DFT (r2SCAN) predicts that TiMo$_2$NiP$_4$ [No. 164] has an energy of formation of -0.8 eV per atom. optB88-vdW predicts that Au$_2$SnBi [No. 156] (remark: doubtful: it includes the strain energy of another functional's geometry) has an energy of formation of 0.0 eV per atom. revPBE+D3 gives selenium(IV) chloride [No. 15] an energy of formation of -0.5 eV per atom. When it is measured, the formation enthalpy is -188.4 kJ/mol (298 K). DFT (r2SCAN) predicts that LiNi$_3$Sn$_2$ [No. 58] has an energy of formation of -0.2 eV per atom. SCAN gives InAl$_5$As$_4$P$_2$ [No. 156] (remark: doubtful: it includes the strain energy of another functional's geometry) an energy of formation of -0.6 eV per atom. DFT (r2SCAN) predicts that Zr$_4$RhPt [No. 65] has an energy of formation of -0.7 eV per atom. r2SCAN+rVV10 gives Rb$_2$TeSe$_2$ [No. 44] an energy of formation of -1.0 eV per atom. DFT (r2SCAN) gives Sr$_5$Pt$_{19}$ [No. 166] an energy of formation of -0.7 eV per atom. r2SCAN+rVV10 predicts that PuHBr$_2$ [No. 194] has an energy of formation of -1.5 eV per atom. DFT (r2SCAN) gives Cs2RbGaO3 [C2/m] an energy of formation of -1.7 eV per atom. DFT (r2SCAN) predicts that GdNi2Ir3 [P6/mmm] has an energy of formation of -0.4 eV per atom. r2SCAN+rVV10 gives TaNiCoCu$_3$ [No. 160] an energy of formation of 0.1 eV per atom.